Computed values

compound  space group  functional  normalized volume derivative of the magnetic moment, (V/M)(dM/dV)  B [GPa]
barium zinc germanide Ba₃Zn₄Ge₂  C2/m, #12  r2SCAN  1.26  39.9
intermetallic SrLa₂Co  R3m, #160  r2SCAN  -0.32  20.9
intermetallic Y₂Mg₃  P4/mmm, #123  r2SCAN  0.06  42.6
intermetallic TaVRhPt  Pmmm, #47  r2SCAN  3.77  235